Calculated properties

Ge2InNaO6 pyroxene / NEVPT2 / vertical excitation energy to the ⁴T2 state of Cr(III): 1.87 eV / position of the Cr³⁺ ⁴T_1(⁴F) absorption band: 2.85 eV